First-principles data

Q: What does r2SCAN give for cubic BaPt4Sn12 (Im-3)?
A: The real dielectric function ε1(633 nm) is 2.0 and the Im(ε) at 633 nm is 17.

Task: estimate the r2SCAN result for CaNiCu (Imma).
Answer: real dielectric function ε1(633 nm) -8.1 and Im(ε) at 633 nm 15

Q: What does r2SCAN give for tetragonal IrSn3Y (I4mm)?
A: The real dielectric function ε1(633 nm) is 0.05 and the Im(ε) at 633 nm is 25.

Q: What does r²SCAN+rVV10 give for Y2SnSb (Cmcm)?
A: The real dielectric function ε1(633 nm) is 9.7 and the Im(ε) at 633 nm is 14.